Computed values

Calculations on La2Os3Zn (space group P63/mmc) with r2SCAN yield a conventional cell volume of 231.8 Å³ and a number of formula units Z of 2.
Calculations on ordered Ta0.5Nb0.5Co3 (space group P4/mmm) with PBEsol yield a conventional cell volume (8 atoms) of 92.05 Å³.
With PBE, we obtain for AuHf2 (space group I4/mmm) a conventional cell volume (6 atoms) of 123.2 Å³ and a volume per atom of 20.54 Å³.
With r2SCAN, we obtain for SrAg5Bi3 (space group P21/m) a conventional cell volume of 907.6 Å³ and a number of formula units Z of 4.
Calculations on HgAuH3 (space group Pm-3m) with PET-MAD-S 1.6 (machine-learned potential) yield a conventional cell volume (Z = 1) of 57.12 Å³ and a volume per atom of 11.42 Å³.
Calculations on SnAlNi (space group I4mm) with r2SCAN yield a conventional cell volume (6 atoms) of 102.6 Å³.
With r2SCAN, we obtain for Sn4AlGaRb2 (space group Cc) a conventional cell volume of 985.3 Å³ and a number of atoms in the cell of 32.
Calculations on InHf4C2Sb (space group P-6m2) with PBEsol yield a conventional cell volume (Z = 1) of 136.4 Å³ and a volume per atom of 17.05 Å³.
Calculations on yttrium(III) oxide (space group R-3c) with HSE06 yield a conventional cell volume (hexagonal axes, Z = 6) of 434.3 Å³.
Calculations on Y4PN3 (space group Pm-3m) with PBE yield a conventional cell volume of 135.4 Å³ and a number of atoms in the cell of 8.
With r2SCAN, we obtain for ordered Zr0.25Ti1.75O (space group P3m1) a conventional cell volume (12 atoms) of 152.1 Å³.
Calculations on LaV2Si2C (space group P4/mmm) with r2SCAN yield a conventional cell volume of 92.70 Å³, a number of formula units Z of 1 and a volume per atom of 15.45 Å³.
With r2SCAN, we obtain for MnMg2LaH8 (space group P-3m1) a conventional cell volume (12 atoms) of 110.4 Å³ and a volume per atom of 9.200 Å³.
Calculations on Sn4Cd2S3Se3 (space group P2/m) with PET-OMAD-S (machine-learned potential) yield a conventional cell volume of 283.9 Å³ and a number of atoms in the cell of 12.
With SCAN, we obtain for triiron aluminide (space group Fm-3m) (remark: doubtful) a conventional cell volume of 190.3 Å³, a number of atoms in the cell of 16 and a volume per atom of 11.89 Å³.
Calculations on Fe3CoNi4 (space group C2/m) with PBEsol yield a conventional cell volume (16 atoms) of 170.8 Å³ and a volume per atom of 10.68 Å³.